Simulation summary

- Sc$_4$CuRuAg$_4$ [Cmmm, #65]: DFT (PBEsol) (remark: doubtful: the cell and its end members may not have kept one structure) enthalpy of mixing ΔH$_{mix}$ from the I4/mmm end members Sc$_2$RuAg$_2$ and Sc$_2$CuAg$_2$ 5.025 meV/atom